First-principles data

Calculations on V4Ni2P3 (space group No. 38) with DFT (r2SCAN) yield a cell volume (18 atoms) of 215.1 Å³.

Calculations on ScInAl2O6 (space group No. 146) with SevenNet-l3i5+D3(BJ) (machine-learned potential) yield a cell volume (hexagonal axes) of 302.4 Å³ and a number of atoms in the cell of 30.

With r2SCAN+U+rVV10, we obtain for Rb3Mn2PdCl9 (space group No. 164) a cell volume (Z = 1) of 374.2 Å³ and a volume per atom of 24.95 Å³.

With DFT (r2SCAN), we obtain for Zn3HfSnO7 (space group I4mm) a cell volume of 305.1 Å³, a number of formula units Z of 2 and a volume per atom of 12.71 Å³.

With hybrid DFT (HSE06), we obtain for CaZn (space group Pm-3m) a cell volume (Z = 1) of 51.26 Å³.

Calculations on lead bismuth oxyiodide (PbBiO2I) (space group No. 107) with DFT-PBEsol yield a cell volume of 218.4 Å³ and a number of formula units Z of 2.

With DFT-PBE, we obtain for Al2NP (space group R3m) a cell volume (hexagonal axes, 12 atoms) of 183.5 Å³ and a volume per atom of 15.29 Å³.

With DFT-PBEsol, we obtain for CsKPtF6 (space group No. 216) a cell volume (36 atoms) of 659.6 Å³.

Calculations on LaAsTe (space group Pnma) with hybrid DFT (HSE06) yield a cell volume (12 atoms) of 339.9 Å³ and a volume per atom of 28.33 Å³.

Calculations on NaLiMnCl4 (space group No. 74) with r2SCAN+U yield a cell volume (28 atoms) of 628.9 Å³ and a volume per atom of 22.46 Å³.

Calculations on CsSn2Br5 (space group I4/mcm) with r2SCAN+rVV10 yield a cell volume (Z = 4) of 1081 Å³.

With PET-OMAD-S (machine-learned potential), we obtain for MgInBr3 (space group No. 62) a cell volume of 553.9 Å³, a number of atoms in the cell of 20 and a volume per atom of 27.69 Å³.

With DFT-PBEsol, we obtain for Co4PtAl3 (space group No. 99) a cell volume (Z = 1) of 98.25 Å³.

With PET-OMat-S (machine-learned potential), we obtain for Sr2AgMg (space group P21/m) a cell volume (8 atoms) of 286.3 Å³.

With GFN1-xTB (tight binding), we obtain for B4NPAs2 (space group No. 115) a cell volume (Z = 1) of 88.31 Å³.

With hybrid DFT (HSE06), we obtain for MgCdZnSe3 (space group No. 8) a cell volume (Z = 2) of 312.9 Å³ and a volume per atom of 26.07 Å³.

With DFT-PBE, we obtain for Rb2CuMnO4 (space group I-4) a cell volume (Z = 2) of 268.8 Å³.

Calculations on InGaO2 (space group R3m) with SevenNet-0+D3(BJ) (machine-learned potential) yield a cell volume (hexagonal axes) of 170.1 Å³ and a number of formula units Z of 3.

Calculations on C14H10B2Cl4O4 (space group No. 2) with r2SCAN+D4 yield a cell volume of 407.8 Å³, a number of atoms in the cell of 34 and a volume per atom of 11.99 Å³.

With DFT (LDA), we obtain for HfPbSi2O8 (space group No. 119) a cell volume (Z = 2) of 263.7 Å³ and a volume per atom of 10.99 Å³.

Calculations on wurtzite gallium phosphide with GFN1-xTB (tight binding) yield a cell volume of 90.13 Å³ and a number of atoms in the cell of 4.

Calculations on CsCdAs (space group No. 63) with r2SCAN+rVV10 yield a cell volume of 394.2 Å³, a number of atoms in the cell of 12 and a volume per atom of 32.85 Å³.

With r2SCAN+D3(BJ), we obtain for C10H6F6N2O2 (space group No. 2) a cell volume (26 atoms) of 255.4 Å³.

With DFT (r2SCAN), we obtain for Cu5Sn (space group No. 12) a cell volume (12 atoms) of 157.8 Å³ and a volume per atom of 13.15 Å³.

Calculations on SbBSeS3 (space group No. 14) with r2SCAN+rVV10 yield a cell volume of 612.0 Å³ and a number of formula units Z of 4.

Calculations on monoclinic wolframite-type copper tungstate (space group No. 13) with hybrid DFT (HSE06) (remark: not the ground state) yield a cell volume (Z = 2) of 131.8 Å³.

With DFT (r2SCAN), we obtain for CdPb4Te2Se3 (space group Cm) a cell volume of 619.3 Å³, a number of formula units Z of 2 and a volume per atom of 30.97 Å³.

Calculations on Tl2BiP2S7 (space group No. 15) with r2SCANh yield a cell volume (96 atoms) of 2558 Å³.

Calculations on W2SSe2Te (space group No. 156) with rev-vdW-DF2 yield a cell volume (6 atoms) of 125.7 Å³.

Calculations on WZ indium arsenide with DFT-PBEsol yield a cell volume (4 atoms) of 112.9 Å³.

With DFT (r2SCAN), we obtain for NbIrB3 (space group No. 63) a cell volume of 191.8 Å³ and a number of formula units Z of 4.

With DFT (r2SCAN), we obtain for ZrCu2Ga (space group No. 225) a cell volume of 236.0 Å³, a number of atoms in the cell of 16 and a volume per atom of 14.75 Å³.